Within r2SCAN, LaAuGe3 (space group Cmcm) is found to have an unscreened Drude plasma energy of 5.53 eV, an unscreened plasma energy (minimum over polarisation directions) of 2.97 eV, a lowest-energy plasmon of 14.15 eV, a quasi-static Q_LSPR (−ε1/ε2) at 633 nm of 0.34, a solar absorptance αs (opaque) of 34 % and a visible light transmittance of a 10 nm film of 20 %.
La2Au6Zn (space group P-3m1) was studied in r2SCAN, where its unscreened Drude plasma energy equals 4.76 eV, its lowest-energy plasmon equals 11.24 eV, its quasi-static Q_LSPR (−ε1/ε2) at 633 nm equals 0.63, its solar absorptance αs (opaque) equals 35 %, its visible light transmittance of a 10 nm film equals 32 % and its hyperbolic bandwidth equals 0.00 eV.
orthorhombic WRuRhIr (space group Pmmm) was studied in r2SCAN, where its unscreened Drude plasma energy equals 5.78 eV, its unscreened plasma energy (minimum over polarisation directions) equals 5.56 eV, its quasi-static Q_LSPR (−ε1/ε2) at 633 nm equals 0.08, its solar absorptance αs (opaque) equals 32 %, its visible light transmittance of a 10 nm film equals 8 % and its hyperbolic bandwidth equals 0.00 eV.
double perovskite Sr2YIrO6 (space group Fm-3m) was studied in r2SCAN, where its unscreened Drude plasma energy equals 2.08 eV, its lowest-energy plasmon equals 1.07 eV, its transparency window width above the plasmon energy equals 1.37 eV, its solar absorptance αs (opaque) equals 78 %, its visible light transmittance of a 10 nm film equals 87 % and its mean imaginary part of the interband dielectric function from 800 to 2500 nm equals 0.30.